Computed values

r2SCAN meta-GGA run on MnZn7 (Fm-3m) finished: volume of the conventional unit cell = 445.8 Å³, number of atoms in the cell = 32
PET-OMat-S (machine-learned potential) run on monoclinic RuIr2Co (Cm) finished: cell volume V = 108.1 Å³, number of atoms in the cell = 8
r2SCAN+rVV10 run on orthorhombic HgS (Pnma) finished: volume of the unit cell (Z = 4) = 194.9 Å³
r2SCAN+rVV10 run on hexagonal AcRuP (P63/mmc) finished: cell volume V (Z = 2) = 131.3 Å³, volume per atom = 21.88 Å³
PET-OMat-S (machine-learned potential) run on tetragonal VRuCoIn (P4mm) finished: unit-cell volume (4 atoms) = 58.15 Å³
r2SCAN meta-GGA run on Sr2AuO2I (R-3m) finished: volume of the unit cell (hexagonal axes, Z = 3) = 447.4 Å³
r2SCAN meta-GGA run on orthorhombic Mn2GaB2 (Cmmm) finished: volume of the unit cell (Z = 2) = 99.50 Å³
r2SCAN+rVV10 run on monoclinic Ga8P8H3Cl3 (C2/m) finished: volume of the unit cell = 1755 Å³, number of atoms in the cell = 88
GGA-PBEsol run on CdZnGe4O10 (Amm2) finished: conventional cell volume = 361.6 Å³, number of formula units Z = 2
r2SCAN+rVV10 run on monoclinic Zr2Se5S (Pm) finished: cell volume V (8 atoms) = 187.5 Å³
r2SCAN meta-GGA run on cubic ZrRu2Zn (Fm-3m) finished: conventional cell volume (Z = 4) = 244.3 Å³
MACE-MPA-0 (machine-learned potential) run on rhombohedral Pb2CGe (R3m) finished: unit cell volume (hexagonal axes, Z = 3) = 301.2 Å³, volume per atom = 25.10 Å³